First-principles data

According to r2SCAN+rVV10, CaEu2AsBr3 [P4/mmm] has a Ca-site V_zz of -4.18 ×10²¹ V/m², a calcium electric field gradient (EFG) asymmetry parameter of 0.00, an abs(C_Q) for Ca of 4.12 MHz, a highest zero-field quadrupole resonance frequency of the Ca nuclei of 0.883 MHz, a Eu-site V_zz of -17.5 ×10²¹ V/m² and a europium electric field gradient (EFG) asymmetry parameter of 0.08.
At the r2SCAN level, Li2Cu(AsO4)(CO3) [P21/m] shows a Li-site V_zz of -0.161 ×10²¹ V/m², a lithium electric field gradient (EFG) asymmetry parameter of 0.80, an abs(C_Q) for Li of 0.156 MHz, a highest zero-field quadrupole resonance frequency of the Li nuclei of 0.086 MHz, a Cu-site V_zz of -19.2 ×10²¹ V/m² and a copper electric field gradient (EFG) asymmetry parameter of 0.35.
According to r2SCAN+rVV10, In4Sb3P [Pmm2] has a P-site V_zz of 1.56 ×10²¹ V/m² and a phosphorus electric field gradient (EFG) asymmetry parameter of 0.68.
At the r2SCAN level, AuCr2HS4 [P-6m2] shows a Cr-site V_zz of 1.33 ×10²¹ V/m², a chromium electric field gradient (EFG) asymmetry parameter of 0.00, an abs(C_Q) for Cr of 4.83 MHz, a highest zero-field quadrupole resonance frequency of the Cr nuclei of 2.42 MHz, a H-site V_zz of 0.41 ×10²¹ V/m² and a hydrogen electric field gradient (EFG) asymmetry parameter of 0.00.
According to r2SCAN, Ca2Ru5Ga9 [I4/mmm] has a Ca-site V_zz of -4.55 ×10²¹ V/m², a calcium electric field gradient (EFG) asymmetry parameter of 0.95, an abs(C_Q) for Ca of 4.49 MHz and a highest zero-field quadrupole resonance frequency of the Ca nuclei of 0.869 MHz.
At the r2SCAN+rVV10 level, Cs2Ac2ZrSe6 [C2/m] shows a Zr-site V_zz of -0.87 ×10²¹ V/m², a zirconium electric field gradient (EFG) asymmetry parameter of 0.91, an abs(C_Q) for Zr of 3.71 MHz and a highest zero-field quadrupole resonance frequency of the Zr nuclei of 0.995 MHz.
At the r2SCAN level, Sc3Ni2In4 [P-6] shows a Sc-site V_zz of 0.97 ×10²¹ V/m², a scandium electric field gradient (EFG) asymmetry parameter of 0.41, an abs(C_Q) for Sc of 5.18 MHz and a highest zero-field quadrupole resonance frequency of the Sc nuclei of 1.09 MHz.
According to r2SCAN, V12RhSn3 [Pmmm] has a Rh-site V_zz of -0.61 ×10²¹ V/m² and a rhodium electric field gradient (EFG) asymmetry parameter of 0.77.
According to r2SCAN, Sc2CBi [P63/mmc] has a Sc-site V_zz of 1.59 ×10²¹ V/m², a scandium electric field gradient (EFG) asymmetry parameter of 0.00, an abs(C_Q) for Sc of 8.46 MHz, a highest zero-field quadrupole resonance frequency of the Sc nuclei of 1.81 MHz, a C-site V_zz of 0.49 ×10²¹ V/m² and a carbon electric field gradient (EFG) asymmetry parameter of 0.00.
At the r2SCAN level, Co2Zn [I4/mmm] shows a Co-site V_zz of -1.43 ×10²¹ V/m², a cobalt electric field gradient (EFG) asymmetry parameter of 0.00, an abs(C_Q) for Co of 14.5 MHz, a highest zero-field quadrupole resonance frequency of the Co nuclei of 3.10 MHz, a Zn-site V_zz of -2.00 ×10²¹ V/m² and a zinc electric field gradient (EFG) asymmetry parameter of 0.00.
According to r2SCAN, PbHoCuSe3 [Pnma] has a Pb-site V_zz of -6.22 ×10²¹ V/m², a lead electric field gradient (EFG) asymmetry parameter of 0.10, a Cu-site V_zz of -1.34 ×10²¹ V/m², a copper electric field gradient (EFG) asymmetry parameter of 0.28, an abs(C_Q) for Cu of 7.13 MHz and a highest zero-field quadrupole resonance frequency of the Cu nuclei of 3.61 MHz.
At the r2SCAN+rVV10 level, Ba8P3NI4 [R-3m] shows a P-site V_zz of 1.25 ×10²¹ V/m², a phosphorus electric field gradient (EFG) asymmetry parameter of 0.80, a N-site V_zz of 0.61 ×10²¹ V/m², a nitrogen electric field gradient (EFG) asymmetry parameter of 0.00, an abs(C_Q) for N of 0.300 MHz and a highest zero-field quadrupole resonance frequency of the N nuclei of 0.225 MHz.
At the r2SCAN level, Pd4PtSn [Cmmm] shows a Sn-site V_zz of -3.65 ×10²¹ V/m² and a tin electric field gradient (EFG) asymmetry parameter of 0.18.
At the r2SCAN+rVV10 level, CaInAs [P4/nmm] shows a Ca-site V_zz of 3.51 ×10²¹ V/m², a calcium electric field gradient (EFG) asymmetry parameter of 0.00, an abs(C_Q) for Ca of 3.46 MHz, a highest zero-field quadrupole resonance frequency of the Ca nuclei of 0.742 MHz, an In-site V_zz of -20.9 ×10²¹ V/m² and an indium electric field gradient (EFG) asymmetry parameter of 0.00.
At the r2SCAN level, SrMg8Pd4 [I4/mmm] shows a Sr-site V_zz of 2.68 ×10²¹ V/m², a strontium electric field gradient (EFG) asymmetry parameter of 0.00, an abs(C_Q) for Sr of 19.8 MHz, a highest zero-field quadrupole resonance frequency of the Sr nuclei of 3.30 MHz, a Pd-site V_zz of -9.88 ×10²¹ V/m² and a palladium electric field gradient (EFG) asymmetry parameter of 0.01.
At the r2SCAN level, Sr2Ir3ZnSn4 [P-4m2] shows a Sr-site V_zz of 3.31 ×10²¹ V/m², a strontium electric field gradient (EFG) asymmetry parameter of 0.51, an abs(C_Q) for Sr of 24.4 MHz, a highest zero-field quadrupole resonance frequency of the Sr nuclei of 3.98 MHz, a Zn-site V_zz of 0.46 ×10²¹ V/m² and a zinc electric field gradient (EFG) asymmetry parameter of 0.00.
At the r2SCAN+rVV10 level, Ca2HgSb [Amm2] shows a Sb-site V_zz of -13.7 ×10²¹ V/m², an antimony electric field gradient (EFG) asymmetry parameter of 0.04, an abs(C_Q) for Sb of 180 MHz and a highest zero-field quadrupole resonance frequency of the Sb nuclei of 53.9 MHz.
According to r2SCAN, LaMg4Ge2 [P42/mnm] has a La-site V_zz of 4.59 ×10²¹ V/m², a lanthanum electric field gradient (EFG) asymmetry parameter of 0.14, an abs(C_Q) for La of 22.9 MHz, a highest zero-field quadrupole resonance frequency of the La nuclei of 4.89 MHz, a Mg-site V_zz of -0.34 ×10²¹ V/m² and a magnesium electric field gradient (EFG) asymmetry parameter of 0.00.
According to r2SCAN+rVV10, CaY2O2 [I4/mmm] has an O-site V_zz of 0.96 ×10²¹ V/m², an oxygen electric field gradient (EFG) asymmetry parameter of 0.00, an abs(C_Q) for O of 0.591 MHz and a highest zero-field quadrupole resonance frequency of the O nuclei of 0.177 MHz.
According to r2SCAN, CaMgOS [Pca21] has a Ca-site V_zz of -2.36 ×10²¹ V/m², a calcium electric field gradient (EFG) asymmetry parameter of 0.95, an abs(C_Q) for Ca of 2.33 MHz, a highest zero-field quadrupole resonance frequency of the Ca nuclei of 0.451 MHz, a Mg-site V_zz of 2.72 ×10²¹ V/m² and a magnesium electric field gradient (EFG) asymmetry parameter of 0.08.
At the r2SCAN+U level, K2Cu2TeO6 [C2/m] shows a K-site V_zz of -5.42 ×10²¹ V/m², a potassium electric field gradient (EFG) asymmetry parameter of 0.00, an abs(C_Q) for K of 7.90 MHz, a highest zero-field quadrupole resonance frequency of the K nuclei of 3.95 MHz, a Cu-site V_zz of -15.3 ×10²¹ V/m² and a copper electric field gradient (EFG) asymmetry parameter of 0.18.
According to r2SCAN, Ca2CrN3 [P-1] has a Cr-site V_zz of -4.88 ×10²¹ V/m², a chromium electric field gradient (EFG) asymmetry parameter of 0.93, an abs(C_Q) for Cr of 17.7 MHz and a highest zero-field quadrupole resonance frequency of the Cr nuclei of 10.0 MHz.
According to r2SCAN+U, Na4MgNi4O10 [P1] has a Mg-site V_zz of 1.14 ×10²¹ V/m², a magnesium electric field gradient (EFG) asymmetry parameter of 0.51, an abs(C_Q) for Mg of 5.46 MHz and a highest zero-field quadrupole resonance frequency of the Mg nuclei of 1.57 MHz.
According to r2SCAN, Au3In2Ga [C2/c] has a Ga-site V_zz of 4.89 ×10²¹ V/m², a gallium electric field gradient (EFG) asymmetry parameter of 0.87, an abs(C_Q) for Ga of 20.2 MHz and a highest zero-field quadrupole resonance frequency of the Ga nuclei of 11.3 MHz.
At the r2SCAN level, HfCo4Ru [F-43m] shows a Hf-site V_zz of 0.00 ×10²¹ V/m², a Co-site V_zz of -3.99 ×10²¹ V/m², a cobalt electric field gradient (EFG) asymmetry parameter of 0.00, an abs(C_Q) for Co of 40.5 MHz, a highest zero-field quadrupole resonance frequency of the Co nuclei of 8.69 MHz and a Ru-site V_zz of 0.00 ×10²¹ V/m².
According to r2SCAN, Ir2FeSi [P4/mmm] has a Fe-site V_zz of 4.21 ×10²¹ V/m², an iron electric field gradient (EFG) asymmetry parameter of 0.00 and a silicon electric field gradient (EFG) asymmetry parameter of 0.00.
At the r2SCAN level, HfMoAl6 [P4/mmm] shows a Hf-site V_zz of -10.5 ×10²¹ V/m², a hafnium electric field gradient (EFG) asymmetry parameter of 0.00, an abs(C_Q) for Hf of 853 MHz, a highest zero-field quadrupole resonance frequency of the Hf nuclei of 183 MHz, a Mo-site V_zz of -14.6 ×10²¹ V/m² and a molybdenum electric field gradient (EFG) asymmetry parameter of 0.00.
At the r2SCAN+U level, MgMnGe2O6 [P21/c] shows a Mg-site V_zz of -2.38 ×10²¹ V/m², a magnesium electric field gradient (EFG) asymmetry parameter of 0.12, an abs(C_Q) for Mg of 11.4 MHz, a highest zero-field quadrupole resonance frequency of the Mg nuclei of 3.42 MHz, a Mn-site V_zz of 1.59 ×10²¹ V/m² and a manganese electric field gradient (EFG) asymmetry parameter of 0.73.
According to r2SCAN, Sc2SiSe [Cmcm] has a Si-site V_zz of -2.52 ×10²¹ V/m², a silicon electric field gradient (EFG) asymmetry parameter of 0.18, a Se-site V_zz of -0.71 ×10²¹ V/m² and a selenium electric field gradient (EFG) asymmetry parameter of 0.47.
According to r2SCAN, YRhPdGe2 [P4/nmm] has an Y-site V_zz of 1.83 ×10²¹ V/m², an yttrium electric field gradient (EFG) asymmetry parameter of 0.00, a Rh-site V_zz of 0.59 ×10²¹ V/m², a rhodium electric field gradient (EFG) asymmetry parameter of 0.00, a Pd-site V_zz of -1.94 ×10²¹ V/m² and a palladium electric field gradient (EFG) asymmetry parameter of 0.00.
At the r2SCAN level, Sc4AlSnN [Cmcm] shows a N-site V_zz of 2.25 ×10²¹ V/m², a nitrogen electric field gradient (EFG) asymmetry parameter of 0.01, an abs(C_Q) for N of 1.11 MHz and a highest zero-field quadrupole resonance frequency of the N nuclei of 0.838 MHz.
At the r2SCAN+rVV10 level, LiPb2GaBr6 [R3] shows a Li-site V_zz of 0.00 ×10²¹ V/m², a Ga-site V_zz of 0.26 ×10²¹ V/m², a gallium electric field gradient (EFG) asymmetry parameter of 0.00, an abs(C_Q) for Ga of 1.09 MHz and a highest zero-field quadrupole resonance frequency of the Ga nuclei of 0.546 MHz.